When In<sub>4</sub>Pd<sub>2</sub>Dy<sub>5</sub> (Pbam) is calculated with r2SCAN, the formation energy from the elements is -0.81 eV/atom.
When NbLa<sub>2</sub>RbO<sub>6</sub> (C2/m) is calculated with r2SCAN, the Rb-site V<sub>zz</sub> is 6.06 ×10²¹ V/m², the Rb quadrupolar asymmetry parameter η<sub>Q</sub> is 0.33, the magnitude of e²qQ/h at the Rb site is 19.6 MHz, the frequency of the uppermost Rb NQR line is 9.96 MHz, the Nb-site V<sub>zz</sub> is 9.12 ×10²¹ V/m² and the Nb quadrupolar asymmetry parameter η<sub>Q</sub> is 0.01.
When BiPbRb (Imm2) is calculated with r²SCAN+rVV10, the interband contribution to ε<sub>2</sub> at 3 eV is 3.5 and the interband contribution to ε<sub>2</sub> at 5 eV is 6.6.
We ran r²SCAN+rVV10 on the Cr₃FeO₁₂Tb₄ (411) surface (P2₁/c) and found that its surface energy γ is 1.87 J/m2.
We ran r²SCAN shifted to the HSE06 gap + SOC on PaAcCa<sub>2</sub>Sb<sub>4</sub> (P2/m) and found that its calculated absorption onset relative to the band gap is 0.11 eV, its optical absorption edge at 10 μm⁻¹ (direct transitions only) is 1.06 eV, its direct contribution to the absorption coefficient at 589 nm is 38 per μm and its ideal solar cell efficiency η (thickness L = 0.5 μm, direct absorption) is 7.1 %.
We ran r²SCAN shifted to the HSE06 gap on Na<sub>6</sub>HCl<sub>5</sub> (C2/m) and found that its optical absorption edge at 1 μm⁻¹ (direct transitions only) is 6.07 eV, its calculated absorption onset relative to the band gap is 0.20 eV, its optical absorption edge at 10 μm⁻¹ (direct transitions only) is 6.11 eV, its direct contribution to the absorption coefficient at 589 nm is 0.00 per μm and its ideal solar cell efficiency η (thickness L = 0.5 μm, direct absorption) is 0.0 %.
We ran r²SCAN+U shifted to the HSE06 gap on CoCuO<sub>2</sub> delafossite and found that its refractive index perpendicular to the c axis at 589 nm is 3.06 and its refractive index along the c axis at 589 nm is 2.82.
When sarcopside-type Ni<sub>3</sub>P<sub>2</sub>O<sub>8</sub> (P2<sub>1</sub>/c) is calculated with r²SCAN+DMFT at 600 K with no U on the anions, paramagnetic, at long wavelengths, the long-wavelength index of refraction from dynamical mean-field theory is 1.72.
When In<sub>4</sub>NP<sub>2</sub>As (Pm) ((100) biaxial strain, ε = -2%) is calculated with GFN1-xTB (tight binding), the energy difference ΔE with respect to the unstrained lattice is 7.171 meV/atom and the ⟨σ<sub>∥</sub>⟩ (tension positive) is -2.353 GPa.
When a neutral arsenic-site vacancy (site 4 of 6) in B<sub>8</sub>PAs<sub>6</sub>Sb (Cm) (periodic cell with 32 atoms) is calculated with r²SCAN+D3(BJ)-ATM, the calculated electronic gap between occupied and empty levels is 0.000 eV.
We ran Meep, on r²SCAN on CuPdSr (Imma) and found that its extinction ratio of the wire-grid polariser at a wavelength of 365 nm is 19.1 dB and its pass-axis transmittance of the wire grid at 365 nm is 63 %.
When Na<sub>2</sub>TeO<sub>4</sub> (Pbam) is calculated with HSE06, the net magnetization is 0.00 Bohr magnetons per atom.
We ran r²SCAN+rVV10 on the interface between Pt(001) and La-terminated La<sub>2</sub>SiO<sub>5</sub>(010) and found that its metal–substrate distance is 2.13 Å.
We ran r²SCAN+rVV10 with HSE06 band edges on the orthorhombic RuB<sub>2</sub>(100)/cubic Mg<sub>2</sub>Ge(111) interface (remark: this method failed a lab check: a barrier's change between two metals on one substrate) and found that its φ<sub>Bn</sub> is -0.29 eV and its φ<sub>Bp</sub> is 0.71 eV.
We ran MACE-MPA-0 (machine-learned potential) on In<sub>3</sub>Mg<sub>4</sub> (Immm) and found that its Voigt–Reuss–Hill shear modulus is 11.93 GPa, its aggregate Young's modulus Y (VRH) is 32.35 GPa, its Poisson's ratio (Hill) is 0.355, its polycrystalline longitudinal sound velocity is 3.450 km s⁻¹, its polycrystalline transverse sound velocity is 1.636 km s⁻¹ and its θ<sub>D</sub> from elastic constants is 191.3 K.
When Sc3HfPt2 (Pmc21) is calculated with r2SCAN, the color coordinate L* is 75, the color coordinate a* is -1, the b* is 8 and the C* (CIELAB color) is 8.